Simulation summary

Calculations on BaBi<sub>2</sub>Te<sub>4</sub> (barium bismuth telluride) (Pnma) with r2SCAN+rVV10 yield a unit-cell volume of 1030 Å³ and a number of formula units Z of 4. With vdW-DF-cx, we obtain for Li<sub>2</sub>IrO<sub>3</sub> (lithium iridate) (C2/m) a volume of the conventional unit cell of 309.9 Å³ and a number of formula units Z of 4. Calculations on Pb<sub>2</sub>ZrTiO<sub>6</sub> (PZT 50/50) (Pmm2) with DFT-PBE yield a volume of the conventional unit cell of 144.2 Å³, a number of atoms in the cell of 10 and a volume per atom of 14.42 Å³. With DFT-PBE, we obtain for CuInSSe (R3m) a unit cell volume (hexagonal axes, Z = 3) of 282.0 Å³.